V<sub>5</sub>Se<sub>4</sub> (#87) (+1.5% strain applied along the [100] axis) was studied in PBEsol+DMFT, where its electronic heat capacity coefficient γ equals 24.858 mJ/(mol K²). Within PBEsol+DMFT, the ordered CrTa<sub>0.5</sub>Nb<sub>0.5</sub>C<sub>2</sub> (11-20) surface (#166) (4.6 Å thick) is found to have an electronic heat capacity coefficient γ of 12.052 mJ/(mol K²). Within PBEsol+DMFT, TiMnCoGa (#216) ((001) plane strained biaxially by -1.6%) is found to have an electronic heat capacity coefficient γ of 43.68 mJ/(mol K²). Within PBEsol+DMFT, MoAgCl6 (R-3) (-1% uniaxial strain along [1-100]) is found to have an electronic heat capacity coefficient γ of 40.144 mJ/(mol K²). Nb2Se (P4/nmm) was studied in PBEsol+DMFT, where its electronic heat capacity coefficient γ equals 4.866 mJ/(mol K²). PdNiSb (#216) was studied in PBEsol+DMFT, where its electronic heat capacity coefficient γ equals 5.193 mJ/(mol K²). W<sub>2</sub>Co<sub>5</sub>Ir<sub>5</sub> (#51) (2/2 SL) was studied in PBEsol+DMFT, where its electronic heat capacity coefficient γ equals 47.27 mJ/(mol K²). Within PBEsol+DMFT, LiFe2B2 (I4/mmm) is found to have an electronic heat capacity coefficient γ of 25.220 mJ/(mol K²).